{"formula": "MgHgZn2TeSe3", "sg": "Cc", "xc": "DFT (LDA)", "remark": "doubtful: it includes the strain energy of another functional's geometry", "energy relative to the Cm order with 67% unlike pairs [meV/atom]": -1.912}